Computed values

PET-OMat-S+D3(BJ) (machine-learned potential) gives ordered RuAl0.5Ga1.5 (C2) a transverse speed of sound in a polycrystal of 3.155 km/s and an elastic Debye temperature of 435.8 K.

r²SCAN+rVV10 with HSE06 band edges predicts that wolframite-type NiWO4(010) deposited on monoclinic MgWO4(010), lattice match 2 has a valence offset (film less substrate) of 0.762 eV and a conduction offset (film less substrate) of -0.165 eV.

PBE0 gives ordered Al0.5Ga0.5Te0.25Se0.25S0.5 (Cm) a theoretical band gap of 2.5 eV.

r²SCAN+rVV10 predicts that C3H4CdIN3S (P21/c) has an elastic constant (C11) of 29.1 GPa, an elastic constant (C12) of 9.2 GPa, an elastic constant (C13) of 7.5 GPa, an elastic constant (C22) of 14.7 GPa, an elastic constant (C23) of 8.8 GPa and an elastic constant (C33) of 18.2 GPa.

r2SCAN meta-GGA predicts that CeNiSn2 (Cmcm) has a net moment of 0.0 μB per atom.

r2SCAN meta-GGA predicts that the (10-14) CsScTe2 surface (R-3m) has a surface energy of 0.2 J/m².

G0W0+BSE predicts that B2Br3I3 (P-6) (at 1 GPa) has a binding energy of the lowest direct exciton of 1.693 eV, an energy of the lowest bright exciton of 3.966 eV and a refractive index at 589 nm with excitons of 1.960.

r2SCAN meta-GGA gives BeH5LiMg (C2/c) an energy above hull of 16 meV/atom, a cohesive energy of 2.60 eV/atom and a density of 1.04 g/cm³.

r²SCANh gives CdCu2GeS2Se2 (P1) an energy of mixing from Cu2CdGeSe4 and Cu2CdGeS4 in the I-4 structure of 3.513 meV/atom.

r2SCAN meta-GGA gives Ag3La2Y3 (Immm) an interband ε2 (0.5 eV) of 74, an interband ε2 (0.75 eV) of 53, an interband ε2 (1 eV) of 38, an interband ε2 (1.25 eV) of 26, an interband ε2 (1.5 eV) of 22 and an interband ε2 (2 eV) of 14.

SevenNet-0 (machine-learned potential) predicts that Hf2V2CN3 (P4/mmm) (remark: without LO-TO splitting) has a top optical phonon of 533 cm⁻¹.

r²SCAN shifted to the HSE06 gap predicts that H7IrMg2 (R-3m) has a refractive index at long wavelengths of 1.91, an electronic permittivity of 3.63, a refractive index at 589 nm of 1.94, a birefringence at long wavelengths of 0.114, a birefringence at 589 nm of 0.124 and a Abbe number of 33.